Calculated properties

At the r2SCAN level, BaLa₂Rh (space group No. 166) shows an energy above hull of 43 meV/atom, a cohesive energy of 4.25 eV/atom, a states at Fermi level of 0.81 per eV per atom, an unenhanced Sommerfeld coefficient of 7.60 mJ/(mol K²) and a density of 5.30 g/cm³.
According to r2SCAN, PdAgGa3 (space group C2/m) has an energy above hull of 97 meV/atom, a cohesive energy of 3.28 eV/atom, a states at Fermi level of 0.27 per eV per atom, an unenhanced Sommerfeld coefficient of 3.20 mJ/(mol K²) and a density of 8.24 g/cm³.
At the r2SCAN level, Y4SiN3 (space group P63/mmc) shows an energy above hull of 115 meV/atom, a cohesive energy of 6.02 eV/atom, a states at Fermi level of 0.14 per eV per atom, an unenhanced Sommerfeld coefficient of 2.64 mJ/(mol K²) and a density of 5.27 g/cm³.
According to r2SCAN, Pu₇O₁₂ (space group No. 148) has an energy above hull of 0.0 meV/atom, a cohesive energy of 6.52 eV/atom, a states at Fermi level of 1.07 per eV per atom, an unenhanced Sommerfeld coefficient of 47.7 mJ/(mol K²), a density of 11.02 g/cm³ and a formation energy with spin-orbit coupling of -3.535 eV/atom.